Calculated properties

According to HSE, F6LiRbZn [P312] (+1.5% [0001] uniaxial strain, lateral dimensions fixed) has a density of states within about 0.2 eV of the Fermi level of 0.856 states/eV per atom.